With DFT-r2SCAN, we obtain for copper(I) orthovanadate (#121) a linear strain along a (%) per 1% increase in volume of 0.31 and a percent change in lattice parameter c per 1% change in volume of 0.38.

With WC, we obtain for CdMnO3 (#140) (at the lattice parameters of CdTiO3) an average DOS within approximately ±0.2 eV of the Fermi level of 0.185 states/eV per atom, a spin polarisation in the vicinity of the Fermi level of 88.56 % and a maximum spin magnetic moment on a single atom of 2.793 μ_B.

With r2SCAN+SOC, we obtain for Sc2CoAg (#123) a magnetocrystalline anisotropy coefficient of -0.21 MJ/m³ and a MCA energy of -0.094 meV per magnetic atom.

Calculations on CsMgVCl6 (C2) with r2SCAN+U+rVV10 shifted to the HSE06 gap yield a long-wavelength refractive index of 1.67, an ε∞ of 2.79, a real part of the complex refractive index at 589 nm of 1.70, a long-wavelength birefringence of 0.011, an optical anisotropy Δn (589 nm) of 0.015 and a Vd of 29.

Calculations on Fe11Ge5 (#123) with DFT-r2SCAN yield a Fe 3d projected DOS at the Fermi level (states/eV per Fe atom) of 0.40, a Ge 4s projected DOS at the Fermi level (states/eV per Ge atom) of 0.044 and a Ge 4p projected DOS at the Fermi level (states/eV per Ge atom) of 0.21.

With DFT-r2SCAN, we obtain for Mg6Ga2Al (C2/m) a nearest-neighbour bond length d(Mg–Al) of 2.93 angstrom, a nearest-neighbour bond length d(Mg–Ga) of 2.96 angstrom and a smallest magnesium–magnesium separation d_min of 2.96 angstrom.

Calculations on In2SiO5 (#63) with DFT-PBEsol (remark: without LO-TO splitting) yield a highest optical phonon frequency at Γ of 864 1/cm.

Calculations on Nb replacing Ti (3-fold site) in Ti8CN4 (#166) (1 of 16 replaced) with DFT-PBEsol yield an average DOS within approximately ±0.4 eV of the Fermi level of 0.536 states/eV per atom.